DFT results

formula  space group  system  method  result
Cs2BaSn2Se4  C2/m  -  r2SCAN+rVV10  mean Bader charge (Cs) 0.78 e; mean Bader charge (Ba) 1.42 e; mean Bader charge (Sn) 0.72 e; mean Bader charge (Se) -1.10 e
CdS(100) [F-43m]/Ga2O3(100) [C2/m] heterojunction  -  -  r2SCAN+rVV10 with HSE06 band edges  valence offset (film less substrate) 1.91 eV; conduction offset (film less substrate) -0.14 eV
Sr2InOsO6  P21/c  -  DFT-r2SCAN  mean field temperature 34 K; Curie Weiss temperature -95 K
YPd5As2  Immm  -  DFT-r2SCAN  mean Bader basin volume (Y) 16.1 Å³; mean Bader basin volume (Pd) 17.7 Å³; mean Bader basin volume (As) 16.8 Å³
Ra2BiTaO6  R-3  -  DFT-r2SCAN  distance to the next valence band 1.50 eV
MgTiGa2  P4/mmm  on the lattice of MgZrGa2  DFT-r2SCAN  resistivity at 300 K 15.7 μΩ cm
Ti2GeSi(100) surface  P21/m  terminated by Ti over Ge  DFT-r2SCAN  work function 3.93 eV
CsHO  Cmc21  -1.5% (001) biaxial strain  DFT (LDA)  energy relative to the unstrained cell 1.168 meV/atom; mean in-plane stress, positive in tension -0.767 GPa
BaInPbH  P3m1  -  r2SCAN+rVV10  formation energy -0.55 eV per atom
Y5Ge1.5Ga1.5  P63/mcm  random alloy  DFT-r2SCAN  mixing energy -12.7 meV/atom; interaction parameter -0.136 eV per shared site; net spin moment 0.01 μB/atom; density 5.29 g/cm³; volume above Vegard's law 0.0 %
ScGe2As4  P-3m1  -  r2SCAN+rVV10  density 4.92 g/cm³; cohesive energy 3.83 eV/atom; states at Fermi level 0.239 per eV per atom
R-3m MgCN2(01-12) on R3m InGaZnO4(11-20)  -  -  r2SCAN+rVV10  work of separation 0.848 J/m²; shortest distance across 2.05 Å; interface dipole -0.355 eV
Au2InGa2  P63/mmc  -  DFT-r2SCAN  bulk modulus 91 GPa
CuInTeS  Cc  -  r2SCAN and r2SCAN+rVV10  static dielectric constant 13.5
CuMgCl4  P21/c  -  DFT-HSE06  calculated least direct gap 2.89 eV
Cs2FeBrF6  I4/mmm  opposite spins on successive (001) layers  DFT-HSE06  net magnetic moment 0.00 μB per atom
PbAlTeO6  P-31c  -  DFT-r2SCAN  reflectance (450 nm) 21 %; reflectance (550 nm) 15 %; reflectance (633 nm) 13 %; reflectance (650 nm) 13 %
BaSrCa5Bi2SiO6  Cmcm  -  DFT-r2SCAN  elongation of the equilibrium shape 1.09; sphericity of the equilibrium shape 0.79; formation energy of a 5 nm particle -2.491 eV per atom
SrSb6S8I4  P-1  -  r2SCAN+rVV10  mean Bader charge (Sr) 1.59 e; mean Bader charge (Sb) 1.22 e; mean Bader charge (S) -0.89 e; mean Bader charge (I) -0.46 e
Zn2SiSe4  I-42m  -  DFT-HSE06  calculated least direct gap 3.26 eV; calculated band gap with spin-orbit coupling 3.11 eV
Zr4C2AsS  P-6m2  -  DFT-r2SCAN  plasma frequency 3.72 eV; rms Fermi velocity 4.81 ×10⁵ m/s; resistivity times mean free path 17.9 ×10⁻¹⁶ Ω m²; lowest plasma frequency 2.09 eV; highest plasma frequency 4.31 eV; resistivity times mean free path along best axis 13.6 ×10⁻¹⁶ Ω m²
thiospinel CuIr2S4(100) surface  -  -  r2SCAN+rVV10  surface energy 1.14 J/m²
Ti4InGeC2  P-6m2  -  DFT-r2SCAN  interband ε2 (0.5 eV) 32; interband ε2 (0.75 eV) 35; interband ε2 (1 eV) 33; interband ε2 (1.25 eV) 28; interband ε2 (1.5 eV) 24; interband ε2 (2 eV) 19
Rh3As2  P-3m1  -  SevenNet-0 (machine-learned potential)  lowest optical phonon at the zone centre (negative if imaginary) -41.78 cm⁻¹